rVV10 gives ZrTiTe4 (C2/m) (+2.4% uniaxial strain along [100]) a cell length a of 15.33 Å, a lattice parameter b of 3.911 Å, a c lattice constant of 6.805 Å, a crystal density of 5.965 g/cm3, a mean NN distance of 2.848 Å and a d$_{min}$(Zr–first shell) of 2.913 Å. r2SCAN predicts that hexagonal Hf$_6$NiSb$_2$ (P$\bar{6}$2m) has an absolute value of the nuclear quadrupole coupling constant of antimony of 15.7 MHz and a position of the highest-frequency peak in the antimony NQR spectrum of 4.72 MHz. r2SCANh, of the electrons alone, at long wavelengths predicts that rhombohedral Sn$_3$GeS$_4$ (R3) has an index of refraction (n) of 3.035 and a birefringence Δn of 0.047. PBEsol gives rhombohedral SnZn$_3$Se$_4$ (R3m) (remark: without LO-TO splitting) a highest phonon wavenumber at q = 0 (without LO–TO splitting) of 220 cm⁻¹. r2SCAN+rVV10 predicts that orthorhombic Sr$_3$Pd (Cmcm) has a L* of 81, a CIELAB a* (+ red, − green) of -2, a CIELAB b* (+ yellow, − blue) of 15 and a C* value in CIELAB color space of 15. r2SCAN+rVV10 gives tetragonal Co$_2$IrNi$_3$Ga$_2$ (P$\bar{4}$m2) ((001) biaxial strain, ε$_∥$ = +1.5%, ε$_⊥$ = 0) a net magnetic moment μ of 0.59 μ_B/atom. r2SCAN+rVV10 with HSE06 band edges gives a hexagonal ThNi$_2$(10$\bar{1}$0)/cubic Ca$_3$SnO(110) Schottky contact (remark: this method failed a lab check: a barrier's change between two metals on one substrate) an electron Schottky barrier of 0.29 eV and a hole Schottky barrier of -0.05 eV. PET-OMat-S (machine-learned potential) gives tetragonal La$_2$CoIn$_8$ (P4/mmm) an elastic tensor component C$_{44}$ of 29.39 GPa, a Poisson's ratio (Hill) of 0.270, a speed of sound (longitudinal, polycrystalline) of 3.602 km s⁻¹, a S-wave velocity of the polycrystalline material of 2.023 km s⁻¹ and an elastic Debye temperature θ$_D$ of 228.3 K. r2SCAN gives rhombohedral Ge$_3$Si$_{11}$ (R3m) an average volume per atom of 20.6 Å^3/atom. MACE-MPA-0 (machine-learned potential) predicts that Co2Al2Si (P-3m1) (+2% uniaxial strain along [0001], other dimensions held) has a lowest q = 0 optical phonon frequency ν$_{opt}$ (minus sign if imaginary) of 187.3 cm⁻¹. r2SCAN gives Ti3Fe2Co (P4/mmm) (remark: metallic, and in good metals electrons carry most of the heat) a B/G ratio of 1.58, a compressional wave velocity of 6.13 km s⁻¹, a sound velocity v$_T$ (shear mode) of 3.59 km s⁻¹, a Debye velocity of 3.98 km s⁻¹, a Debye temperature θ$_D$ of 502 K and a κ$_{min}$ of 1.3 W/m-K. rev-vdW-DF2 predicts that tetragonal CeSnO$_4$ (P4/mmm) ((001) biaxial strain, ε$_∥$ = -4.5%, ε$_⊥$ = 0) has a strain-induced change in total energy of 75.63 meV/atom and a ⟨σ$_∥$⟩ (tension positive) of -23.39 GPa.